ordered Sr1.5Ca0.5Ge (space group #72) by r²SCAN => elastic constant (C44) 9.6 GPa, elastic constant (C55) 27.7 GPa, elastic constant (C66) 20.8 GPa
ZnZr2Ti (space group #123) by OFR2 => density of states within about 0.2 eV of the Fermi level 1.162 states/eV per atom, mean Fermi velocity 2.569 10⁵ m/s
ZrCo2P2 (space group #164), at 1.5 GPa by PBEsol => volume 13.6 Å³/atom
Y8Ge3SbTe4 (space group #166) by r²SCAN+rVV10 => unscreened plasma energy of free electrons 2.71 eV, least unscreened plasma energy over polarisations 2.61 eV, lowest plasmon 0.71 eV, width of clear window above plasmon 0.19 eV, sunlight absorbed by an opaque piece 63 %, daylight through a 10 nm film 39 %
AgAuTeSe3 (space group #11), substitutional Br impurity at the Se site, 4f position, fractional coordinates 0.06, 0.01, 0.29 by r²SCAN+rVV10 with HSE06 band edges (remark: further charges may be stable) => transition level above valence band (+1/0) 0.20 eV, transition level below conduction band (+1/0) 0.02 eV
C13H11N3O (space group #2) by r²SCAN+rVV10 => mean Bader charge (C) 0.31 e, mean Bader charge (H) 0.11 e, mean Bader charge (O) -1.26 e, mean Bader charge (N) -1.31 e
BaLa(BO3)2 (space group C2/c) by r²SCAN => shear modulus 20.1 GPa, Young's modulus 55.3 GPa, Poisson ratio 0.38, density 4.47 g/cm³, hydrostatic bulk modulus 73.7 GPa, universal anisotropy index 3.1
OsAs4 (space group #14), carriers: electrons by HSE06 => electron mass in HSE06, in the lightest direction 0.28 mₑ, electron mass in HSE06, in the heaviest direction 0.62 mₑ, assured density-of-states mass of the electrons in HSE06 0.35 mₑ, complexity factor of the electrons in HSE06 1, assured complexity factor of the electrons in HSE06 1, least vertical distance from the electrons' band to the next, near its edge, in HSE06 1.07 eV
Ga2Al2As2O9 (space group Pbam), As vacancy by r²SCAN with HSE06 band edges (remark: further charges may be stable) => zero phonon line (electron capture at charge -2) 2.60 eV, relaxation energy (electron capture at charge -2) 1.41 eV, mean phonon energy (electron capture at charge -2) 64 meV, lower bound on the Huang Rhys factor (electron capture at charge -2) 22.1, classical barrier to nonradiative capture (electron capture at charge -2) 0.25 eV, emission peak if radiative (electron capture at charge -2) 1.19 eV
NiInCr4Se8 (space group F-43m) by r²SCAN => mean phonon frequency (Ni) 144 cm-1, mean phonon frequency (In) 131 cm-1, mean phonon frequency (Cr) 217 cm-1, mean phonon frequency (Se) 160 cm-1
Ru2O3F3 (space group R-3) by r²SCAN => bulk modulus 79 GPa
Sr2BiIn3O8 (space group #160) by r²SCAN => largest longitudinal e 0.80 C/m², largest longitudinal d 8.1 pC/N, largest shear d 15.7 pC/N, size of hydrostatic d 4.7 pC/N, largest longitudinal g 79.8 mV m/N, largest thickness coupling k2 5.2 %